We ran DFT (r2SCAN) on La2AgAu4Al3 in P-4m2 and found that its width of the energy range where the principal components of Re ε differ in sign is 0.00 eV and its mean ε2 over 800–2500 nm (interband only, no Drude term) is 38. When LaMgNiIn3 in Pmma is calculated with DFT (r2SCAN), the width of the energy range where the principal components of Re ε differ in sign is 0.00 eV and the mean ε2 over 800–2500 nm (interband only, no Drude term) is 38. We ran DFT (r2SCAN) on La2RhAuZn in P21/m and found that its width of the energy range where the principal components of Re ε differ in sign is 0.00 eV and its mean ε2 over 800–2500 nm (interband only, no Drude term) is 42. When Y2Pt3AgAl4 in P-4m2 is calculated with DFT (r2SCAN), the width of the energy range where the principal components of Re ε differ in sign is 0.00 eV and the mean ε2 over 800–2500 nm (interband only, no Drude term) is 42. We ran DFT (r2SCAN) on RuCuAl2 in P4/mmm and found that its width of the energy range where the principal components of Re ε differ in sign is 0.00 eV and its mean ε2 over 800–2500 nm (interband only, no Drude term) is 16. We ran DFT (r2SCAN) on Sr2LaPt9 in R-3m and found that its width of the energy range where the principal components of Re ε differ in sign is 0.00 eV and its mean ε2 over 800–2500 nm (interband only, no Drude term) is 42. When Y2PdPt4Ga3 in P-4m2 is calculated with DFT (r2SCAN), the width of the energy range where the principal components of Re ε differ in sign is 0.00 eV and the mean ε2 over 800–2500 nm (interband only, no Drude term) is 40. We ran DFT (r2SCAN) on Mg8PdPt2 in Immm and found that its width of the energy range where the principal components of Re ε differ in sign is 0.00 eV and its mean ε2 over 800–2500 nm (interband only, no Drude term) is 42. We ran r2SCAN+rVV10 on La8Sb3PTe4 in R-3m and found that its width of the energy range where the principal components of Re ε differ in sign is 0.00 eV and its mean ε2 over 800–2500 nm (interband only, no Drude term) is 3.3. We ran DFT (r2SCAN) on Ta2Nb2Pd in I4/mmm and found that its width of the energy range where the principal components of Re ε differ in sign is 0.00 eV and its mean ε2 over 800–2500 nm (interband only, no Drude term) is 61. We ran DFT (r2SCAN) on Zr4N3 in I4/mmm and found that its width of the energy range where the principal components of Re ε differ in sign is 0.00 eV and its mean ε2 over 800–2500 nm (interband only, no Drude term) is 37. When Nb2AuGa in P4/mmm is calculated with DFT (r2SCAN), the width of the energy range where the principal components of Re ε differ in sign is 0.00 eV and the mean ε2 over 800–2500 nm (interband only, no Drude term) is 39. When VW4Mo4 in Fmmm is calculated with DFT (r2SCAN), the width of the energy range where the principal components of Re ε differ in sign is 0.00 eV and the mean ε2 over 800–2500 nm (interband only, no Drude term) is 26. When BaRh2Sb2 in P4/nmm is calculated with DFT (r2SCAN), the width of the energy range where the principal components of Re ε differ in sign is 0.00 eV and the mean ε2 over 800–2500 nm (interband only, no Drude term) is 30. When Sc2Rh4Ga3 in C2/m is calculated with DFT (r2SCAN), the width of the energy range where the principal components of Re ε differ in sign is 0.00 eV and the mean ε2 over 800–2500 nm (interband only, no Drude term) is 32. We ran DFT (r2SCAN) on Mg2Ga8Al in P4/mmm and found that its width of the energy range where the principal components of Re ε differ in sign is 0.00 eV and its mean ε2 over 800–2500 nm (interband only, no Drude term) is 84. We ran DFT (r2SCAN) on Sr3PdCu in P21/m and found that its width of the energy range where the principal components of Re ε differ in sign is 0.00 eV and its mean ε2 over 800–2500 nm (interband only, no Drude term) is 20. When NbCu2Zn in P4/mmm is calculated with DFT (r2SCAN), the width of the energy range where the principal components of Re ε differ in sign is 0.00 eV and the mean ε2 over 800–2500 nm (interband only, no Drude term) is 30. When AuSn2P in R3m is calculated with DFT (r2SCAN), the width of the energy range where the principal components of Re ε differ in sign is 0.00 eV and the mean ε2 over 800–2500 nm (interband only, no Drude term) is 51. We ran DFT (r2SCAN) on BaMg4Au in Pmma and found that its width of the energy range where the principal components of Re ε differ in sign is 0.00 eV and its mean ε2 over 800–2500 nm (interband only, no Drude term) is 36. When La8Au2Zn in C2/m is calculated with DFT (r2SCAN), the width of the energy range where the principal components of Re ε differ in sign is 0.00 eV and the mean ε2 over 800–2500 nm (interband only, no Drude term) is 52. We ran DFT (r2SCAN) on Ba2SrCa in Pmmm and found that its width of the energy range where the principal components of Re ε differ in sign is 0.00 eV and its mean ε2 over 800–2500 nm (interband only, no Drude term) is 23. When Ni6Zn5Ge in Cmmm is calculated with DFT (r2SCAN), the width of the energy range where the principal components of Re ε differ in sign is 0.00 eV and the mean ε2 over 800–2500 nm (interband only, no Drude term) is 18. We ran DFT (r2SCAN) on hexagonal pentatitanium trisilicide and found that its width of the energy range where the principal components of Re ε differ in sign is 0.00 eV and its mean ε2 over 800–2500 nm (interband only, no Drude term) is 33.